First-principles data

R-3c LaAlO3(01-12) on Fm-3m Pt(100) by r2SCAN+rVV10 (remark: this method missed its lab check) → static permittivity of the film's bulk crystal along the normal 25.7, electronic permittivity of the film's bulk crystal along the normal 4.44
LaScO3(001) deposited on Au(110) by r2SCAN+rVV10 (remark: this method missed its lab check) → static permittivity of the film's bulk crystal along the normal 29.9, electronic permittivity of the film's bulk crystal along the normal 4.74